- RuNi2Pb intermetallic (#225): PBE unit cell volume (Z = 4) 233.0 Å³, volume per atom 14.56 Å³
- Cs2BaSn6 intermetallic (#164): r2SCAN cell volume (9 atoms) 360.7 Å³, volume per atom 40.08 Å³
- ZrTi5C6 (P-3m1): PET-OMat-S (machine-learned potential) unit cell volume 128.4 Å³, number of atoms in the cell 12, volume per atom 10.70 Å³
- cubic BaTiO3: PW91 volume of the unit cell 64.92 Å³, number of formula units Z 1, volume per atom 12.98 Å³
- Mg3IrAl3Si2 (P-62m): r2SCAN conventional cell volume (9 atoms) 153.2 Å³
- HfAl2 intermetallic (#227): r2SCAN unit cell volume 410.6 Å³, number of formula units Z 8
- BaAgBi intermetallic (#194): PBEsol unit cell volume (Z = 2) 191.5 Å³, volume per atom 31.92 Å³
- hafnium tin oxide (HfSnO4) (#129): PBEsol unit cell volume 129.2 Å³, number of atoms in the cell 12
- Si2GeN4 (P1): PET-OMat-S (machine-learned potential) unit cell volume (Z = 4) 317.2 Å³
- ZnNbCu4 intermetallic (#216): HSE06 cell volume (Z = 4) 319.7 Å³
- AgInSn intermetallic (#46): PET-OMAD-S (machine-learned potential) conventional cell volume (12 atoms) 265.6 Å³, volume per atom 22.14 Å³
- magnesium zinc oxide (MgZn4O5) (#71): MACE-MPA-0+D3(BJ) (machine-learned potential) unit cell volume 196.8 Å³, number of formula units Z 2
- bismuth niobium oxide (BiNb2O7) (#9): r2SCAN+rVV10 cell volume V (Z = 8) 1000 Å³
- orthorhombic PdGe: r2SCAN+SOC cell volume V 129.0 Å³, number of atoms in the cell 8
- scandium hafnium indium carbide (Sc2HfInC) (#123): MACE-MPA-0 (machine-learned potential) unit cell volume 92.73 Å³, number of atoms in the cell 5
- Ag2Al2GeO6 (C2/m): PBEsol cell volume 246.6 Å³, number of formula units Z 2